## Sc2Hf3N4 [#164]
r2SCAN results
Δa/a_0 in percent at a ΔV/V_0 of 1%: 0.34
axial strain ε_c (%) at a volume strain of 1%: 0.33

## Ba3Dy4O9 [R32]
r2SCAN results
Δa/a_0 in percent at a ΔV/V_0 of 1%: 0.32
axial strain ε_c (%) at a volume strain of 1%: 0.35

## Hg4BeSe5 [I-4]
r2SCAN+rVV10 results
Δa/a_0 in percent at a ΔV/V_0 of 1%: 0.36
axial strain ε_c (%) at a volume strain of 1%: 0.28

## alpha-cristobalite SiO2 [P41212]
r2SCAN results
Δa/a_0 in percent at a ΔV/V_0 of 1%: 0.29
axial strain ε_c (%) at a volume strain of 1%: 0.41